| crystal | functional | computed electronic band gap [eV] |
|---|---|---|
| vacancy-ordered double perovskite potassium hexabromoplatinate(IV) | HSE | 2.00 |